Computed values

At the r2SCAN level, Br12 Cl36 Cs15 Rb1 Sn8 (Pmm2, no. 25) shows a unit cell volume of 2385 Å³ and a number of atoms in the cell of 72.
According to PBEsol, Al4 Ni1 Sn1 (P4/mmm, no. 123) has a unit cell volume (Z = 1) of 109.8 Å³.
At the r²SCAN+rVV10 level, H1 Pd1 Pt1 (P6̄m2, no. 187) shows a unit cell volume (3 atoms) of 33.66 Å³.
At the PET-MAD-S 1.6 (machine-learned potential) level, Mg1 Sb2 Si1 (Cm, no. 8) shows a unit cell volume of 484.3 Å³ and a number of formula units Z of 4.
At the PET-OMat-S (machine-learned potential) level, Ag1 Au2 Pd1 Pt2 (Amm2, no. 38) shows a unit cell volume of 199.0 Å³, a number of atoms in the cell of 12 and a volume per atom of 16.59 Å³.
According to PBEsol, Cs2 Mg2 P1 Sb1 (P4mm, no. 99) has a unit cell volume of 190.0 Å³ and a number of formula units Z of 1.
According to r²SCAN-L, scheelite-type CaMoO4 (I41/a) has a unit cell volume (Z = 4) of 311.1 Å³.
At the r2SCAN level, Ga1 Hf2 N1 (R3m, no. 160) shows a unit cell volume (hexagonal axes, 12 atoms) of 185.2 Å³.
At the PBEsol level, wurtzite GaP shows a unit cell volume (4 atoms) of 82.46 Å³.
At the PBE level, Ag1 Au1 Cr1 (Cmcm, no. 63) shows a unit cell volume (Z = 8) of 409.9 Å³.
At the PBEsol level, Mg1 Se3 Sr2 (Immm, no. 71) shows a unit cell volume (12 atoms) of 319.8 Å³.
According to PBE, RuCo2NiSi8 (R3m) has a unit cell volume (hexagonal axes) of 485.6 Å³ and a number of atoms in the cell of 36.